Computed values

formula & symmetry & case & functional & electric quadrupole splitting at the gold nucleus [mm/s] \\
\hline
AuCuHfMg & F$\bar{4}$3m & Au-197 Moessbauer spectrometry & r2SCAN & 0.00 \\